Computed values

Calculations on tetragonal BiTa₃ in P4/nmm with the learned potential PET-MAD, at its own relaxed structure and not DFT's yield a MLIP-relaxed volume of 21.34 Å³ per atom, an E_f (MLIP energies, MLIP-relaxed geometries) of 0.049 eV per atom and an energy relative to competing phases from a machine-learning potential at its own optimized geometries of 49 meV/atom. With r2SCAN+rVV10, we obtain for orthorhombic AgBaScTe₃ in Cmcm (calculated at 300 K) a 50% thermal conductivity accumulation frequency of 30 1/cm and a 90% thermal conductivity accumulation frequency of 100 1/cm. With DFT-r2SCAN, we obtain for ramsdellite-type O₂Ti (calculated at 300 K) a percentage ratio of third-order to harmonic forces under classical thermal sampling of 14, a % of heat-carrying phonon scattering from 4ph processes of 11 and a 100 × κ_C/(κ_P + κ_C) of 9. With DFT-r2SCAN, we obtain for K2OsCdH6 in P-3m1 an electric field gradient V_zz at K of 2.80 ×10²¹ V/m², a potassium electric field gradient (EFG) asymmetry parameter of 0.00, a K quadrupolar coupling magnitude of 4.08 MHz, a highest zero-field quadrupole resonance frequency of the K nuclei of 2.04 MHz, an electric field gradient V_zz at Cd of -30.9 ×10²¹ V/m² and a cadmium electric field gradient (EFG) asymmetry parameter of 0.00. Calculations on Li on Ca's site in Ca4AsPO in I4mm (site 4b at 0 0.5 0.17) with DD-RSH-CAM yield a (0/-) acceptor level above the valence band of 0.02 eV and a (0/-) acceptor level below the conduction band of 2.32 eV. With DFT-r2SCAN, we obtain for monoclinic B₂BaS₄ in P2₁/c a mean Ba on-site force constant of 64 N/m, a mean B on-site force constant of 241 N/m and a mean S on-site force constant of 188 N/m. With DFT-HSE06, we obtain for TbPtAs in F-43m a calculated band gap of 0.00 eV. Calculations on monoclinic Al₇Au₄Mg₃ in C2/m with DFT-r2SCAN yield a shear modulus of 34.8 GPa, an elastic modulus (E) of 93.1 GPa, a Poisson coefficient of 0.34, a crystal density of 6.98 g/cm3, a bulk modulus B of 94.4 GPa and an elastic anisotropy (universal index) of 0.41.